First-principles data

## Ca2ZnAs2 (space group Cmc21), at 600 K
DFT-r2SCAN results
intragrain lattice thermal conductivity along a for a grain size of 100 nm: 1.5 W m⁻¹ K⁻¹
b-axis lattice thermal conductivity of a single 100 nm grain: 0.79 W m⁻¹ K⁻¹
grain-interior phonon thermal conductivity parallel to c at 100 nm grain size: 1.1 W m⁻¹ K⁻¹

## olivine-type Mg<sub>2</sub>Se<sub>4</sub>Si
DFT-r2SCAN results
strongest IR peak position: 250 cm^-1
intensity of the strongest infrared line: 375 km/mol
total infrared intensity: 2621 km/mol
maximum polar-mode LO frequency ω<sub>LO</sub>: 471 cm^-1

## PbSeSnTe (space group P4/nmm, #129), -0.75% isotropic strain within the (001) plane
rev-vdW-DF2 results
remark: doubtful
index of refraction n for 589 nm light: 4.697
imaginary part of the refractive index at 589 nm: 4.409

## Tl6SCl4 (space group P4/mnc)
r2SCAN+rVV10 results
heat of formation: -1.00 eV per atom
lab value: Tl6SCl4 (phase not stated): formation enthalpy -928.1 kJ/mol (298 K, EMF)

## delafossite AgO<sub>2</sub>Rh, rhodium self-interstitial (Rh<sub>i</sub>), in the growth limit that most favours this defect
r2SCAN with HSE06 band edges results
formation energy for E<sub>F</sub> in the middle of the band gap: 4.69 eV

## Al<sub>23.7</sub>Mg<sub>8.9</sub>Si<sub>7.6</sub>O<sub>59.8</sub> glass
DFT-HSE06 results
remark: a learned potential made the glass
calculated E<sub>g</sub> (with band tails): 5.159 eV

## CsRbLi2Br4 (space group Imm2), +2.4% shear strain between [100] and [010]
HSE06+BSE results
binding energy of the first direct exciton: 0.664 eV
first bright exciton energy E<sub>X</sub>: 4.652 eV
refractive index at λ = 589 nm from the Bethe–Salpeter equation: 1.835

## LaMgNi<sub>2</sub>P<sub>2</sub> (space group P-3m1, #164)
DFT-HSE06 results
mean density of states in a window of roughly ±0.2 eV centred on E<sub>F</sub>: 0.369 states/eV per atom

## GeSbTi (space group P4/nmm, #129)
DFT-r2SCAN results
electrical resistivity at 300 K: 25.0 μΩ·cm

## AlCr<sub>6</sub>Sn (space group R-3, #148)
DFT-r2SCAN results
V<sub>zz</sub> at the Cr nucleus: 1.45 ×10²¹ V/m²
asymmetry parameter of the electric field gradient at Cr: 0.91
magnitude of C<sub>Q</sub>(Cr): 5.26 MHz
highest NQR transition frequency for Cr: 2.97 MHz
V<sub>zz</sub> at the Al nucleus: 1.57 ×10²¹ V/m²
asymmetry parameter of the electric field gradient at Al: 0.00

## film of PrOCl (001) on NaYS<sub>2</sub> (10-14)
r2SCAN+rVV10 with HSE06 band edges results
remark: 4f levels left out
valence band lineup (film measured from the substrate): -1.62 eV
conduction band lineup (film measured from the substrate): 1.09 eV

## I8In2LiRb (space group P-3, trigonal)
r2SCAN+rVV10 results
average volume per atom: 40.9 Å3/atom

## wurtzite cadmium(II) selenide, yttrium atom occupying a cadmium lattice site (Y<sub>Cd</sub>), in the growth limit that most favours this defect
r2SCAN+rVV10 with HSE06 band edges results
remark: further charges may be stable
formation energy for E<sub>F</sub> in the middle of the band gap: 0.28 eV

## Cs2RbSn2F7 (space group C2/m)
r2SCAN shifted to the HSE06 gap results
photon energy at which the direct absorption coefficient reaches 1 μm⁻¹: 4.43 eV
calculated absorption onset energy minus bandgap: 0.19 eV
photon energy at which the direct absorption coefficient reaches 10 μm⁻¹: 4.88 eV
direct-transition absorption coefficient α(589 nm): 0.00 per μm
theoretical maximum power conversion efficiency of a 0.5 μm thick solar cell from direct absorption: 0.0 %

## cadmium silicon diphosphide (space group I-42d, #122), -1% isotropic strain within the (100) plane
DFT-PBEsol results
lowest optical phonon frequency at Γ (imaginary shown as negative): 62.56 cm^-1

## ScB<sub>2</sub> (10-11) contact to CuBSe<sub>2</sub> (101)
r2SCAN+rVV10 with HSE06 band edges results
remark: this method failed a lab check: a barrier's change between two metals on one substrate
barrier height Φ<sub>Bn</sub>: 1.56 eV
barrier height Φ<sub>Bp</sub>: 0.78 eV